DFT results

formula, space group, method, magnetisation [T]
rhombohedral Mg2S8Sc3Ti, R-3m, r2SCAN, 0.039